DFT results

We ran B3LYP on CdHgMg4Te6 (P1, #1) and found that its conventional cell volume is 427.4 Å³ and its number of atoms in the cell is 12.
When BeCd2SeTe2 (Imm2, #44) is calculated with DFT-PBEsol, the conventional cell volume (12 atoms) is 333.4 Å³.
We ran DFT (r2SCAN) on Ge3NiTb (Cmmm, #65) and found that its conventional cell volume is 357.2 Å³, its number of formula units Z is 4 and its volume per atom is 17.86 Å³.
When Ba3O9Y4 (R3, #146) is calculated with hybrid DFT (HSE06), the conventional cell volume (hexagonal axes) is 812.6 Å³ and the number of formula units Z is 3.
We ran PW91 on PtPd3Ge2Si2 (Pm) and found that its conventional cell volume (8 atoms) is 129.0 Å³.
We ran r²SCAN+D3(BJ) on C6H18Si2Te (C2/c) and found that its conventional cell volume (108 atoms) is 1158 Å³.
When MoTa (Fd-3m, #227) is calculated with HSE03, the conventional cell volume is 264.6 Å³, the number of formula units Z is 8 and the volume per atom is 16.54 Å³.
We ran SevenNet-l3i5 (machine-learned potential) on NbCoGe (P63mc) and found that its conventional cell volume (Z = 2) is 87.54 Å³.
We ran DFT (r2SCAN) on AgAuCa2Sb4 (P-4m2, #115) and found that its conventional cell volume is 202.7 Å³, its number of atoms in the cell is 8 and its volume per atom is 25.34 Å³.
We ran DFT-PBE on Ba2CaO6W (C2/m, #12) and found that its conventional cell volume is 303.0 Å³ and its number of formula units Z is 2.
When InNi2Sn5Sr2 (Amm2, #38) is calculated with DFT (r2SCAN), the conventional cell volume is 489.7 Å³, the number of atoms in the cell is 20 and the volume per atom is 24.48 Å³.
When AlH4Na (Cmcm, #63) is calculated with DFT (r2SCAN), the conventional cell volume (24 atoms) is 248.4 Å³.